Simulation summary

Within r2SCAN+U, orthorhombic FeGaO3 [No. 33] is found to have a mean electron mass of 11.00 m_e.

Within r2SCAN, Mg2SnTa2O8 [No. 15] is found to have a mean electron mass of 8.80 m_e.

CoAl2Cr3S8 [No. 160] was studied in r2SCAN, where its mean electron mass equals 1.60 m_e.

Within r2SCAN+rVV10, Ba2SeS [R-3m] is found to have a mean electron mass of 0.43 m_e.

Within rVV10, Au2SiS3 [No. 36] is found to have a mean electron mass of 0.44 m_e.

cubic KTaO3 (under biaxial strain of +2% in the (110) plane) was studied in WC, where its mean electron mass equals 0.41 m_e. Measurements on unstrained KTaO3 (perovskite, Pm-3m) find an electron mass of 0.69 m_e.

Within AM05, CsRbCdSnCl6 [No. 146] is found to have a mean electron mass of 0.35 m_e.

VCoSi [F-43m] was studied in MS2, where its mean electron mass equals 0.42 m_e.

Ir2SbAsS2 [No. 4] was studied in r2SCAN, where its mean electron mass equals 0.50 m_e.

In2PSb [No. 122] was studied in TASK, where its mean electron mass equals 0.06 m_e.

K2SiN2 [No. 72] was studied in r2SCAN, where its mean electron mass equals 0.42 m_e.

Within r2SCAN, BiGa2IrO8 [Cmmm] is found to have a mean electron mass of 3.40 m_e.

Within r2SCAN, Sc3GaAl2N6 [No. 8] is found to have a mean electron mass of 0.79 m_e.

CsLaSn2O6 [No. 123] (-1% uniaxial strain parallel to [001]) was studied in r2SCAN, where its mean electron mass equals 0.21 m_e.

Within LDA, CaLa2SnO6 [R-3] is found to have a mean electron mass of 0.61 m_e.

AlGaTe5 [No. 82] was studied in SCAN+rVV10, where its mean electron mass equals 0.43 m_e.

Within r2SCAN, Mg4Zn4Se3S5 [No. 1] is found to have a mean electron mass of 0.22 m_e.

Within r2SCAN, tetragonal ZrOS [P4/nmm] is found to have a mean electron mass of 0.44 m_e.

Within PBEsol, Na2PbZn2S4 [C2/m] is found to have a mean electron mass of 0.71 m_e.

Within r2SCAN, BiSbS2O6F2 [Pm] is found to have a mean electron mass of 0.93 m_e.

SnCl2F [I4/mmm] was studied in r2SCAN, where its mean electron mass equals 0.30 m_e.

In(TeO3)F [P21/c] was studied in r2SCAN+rVV10, where its mean electron mass equals 1.40 m_e.

Within r2SCAN+rVV10, C18H12N4O4 [No. 2] is found to have a mean electron mass of 8.20 m_e.

Within LDA (VWN), KLi2LaP2 [P-3m1] is found to have a mean electron mass of 0.93 m_e.